compound & space group & method & density of states at the Fermi level [per eV per atom] \\
\hline
Ir₃V₂W & P4/mmm & r2SCAN meta-GGA & 0.85 \\
Ga₃IrPd₂Zn₃ & P-62m & r2SCAN meta-GGA & 0.27 \\
As₂Pd₇Sb₂Sn & I4/mmm & r2SCAN meta-GGA & 0.30 \\
Au₈Cu₂Zn & C2/m & r2SCAN meta-GGA & 0.30 \\
Rh₄Zn & I4/m & r2SCAN meta-GGA & 0.91 \\
BiCaZr & I4/mmm & r2SCAN+rVV10 & 0.76 \\
Sr4FeIrO8 & Cmmm & r2SCAN+U & 0.39 \\
YCuP2 & Fmm2 & r2SCAN meta-GGA & 0.16 \\